DFT results

Q: What does MS0 give for YNi4Si6 (space group I-42m)?
A: The unit-cell volume (22 atoms) is 305.2 Å³.

Task: estimate the PET-MAD-S 1.6+D3(BJ) (machine-learned potential) result for BiSbS3 (space group R3m).
Answer: unit cell volume (hexagonal axes) 374.6 Å³ and number of atoms in the cell 15

Q: What does vdW-DF3-opt2 give for In2GaP3 (space group P-4m2)?
A: The unit cell volume (12 atoms) is 288.2 Å³.

Task: estimate the r2SCAN+rVV10 result for RbGdTeSe (space group R3m).
Answer: conventional cell volume (hexagonal axes, 12 atoms) 407.2 Å³ and volume per atom 33.93 Å³

Task: estimate the r2SCAN+rVV10 result for RbRh4Ge3 (space group P4/mmm).
Answer: cell volume V 157.6 Å³, number of formula units Z 1 and volume per atom 19.70 Å³

Task: estimate the DFT (r2SCAN) result for Mn2WSi (space group Fm-3m).
Answer: cell volume 190.1 Å³, number of atoms in the cell 16 and volume per atom 11.88 Å³

Q: What does LAK give for RaCaScSbO6 (space group F-43m)?
A: The cell volume V (Z = 4) is 556.0 Å³.

Task: estimate the PET-OMat-S+D3(BJ) (machine-learned potential) result for Mg2ZnO3 (space group C2/c).
Answer: cell volume V (24 atoms) 229.1 Å³

Task: estimate the LAK result for Hg2ZnSeTe2 (space group I-4m2).
Answer: unit cell volume 397.5 Å³ and number of formula units Z 2

Task: estimate the MACE-MPA-0 (machine-learned potential) result for Nb4AlC3 MAX phase.
Answer: unit cell volume 209.4 Å³ and number of formula units Z 2

Task: estimate the SCAN result for LaRh2P2 (space group I4/mmm).
Answer: unit cell volume (10 atoms) 177.3 Å³

Q: What does DFT (PBEsol) give for ferroelectric LiTaO3?
A: The cell volume (hexagonal axes, 30 atoms) is 314.9 Å³.

Q: What does r2SCAN+U give for Sc2MoO6 (space group P42/mnm)?
A: The volume of the conventional unit cell (Z = 2) is 210.2 Å³ and the volume per atom is 11.68 Å³.

Q: What does PBEsol+U+SOC give for cubic perovskite PbTiO3?
A: The cell volume V (Z = 1) is 61.03 Å³.

Task: estimate the DFT (LDA) result for LiAuSn2 (space group P-3m1).
Answer: unit cell volume (4 atoms) 84.31 Å³ and volume per atom 21.08 Å³

Task: estimate the DFT (r2SCAN) result for K2BC3N3 (space group Fdd2).
Answer: volume of the conventional unit cell (72 atoms) 1278 Å³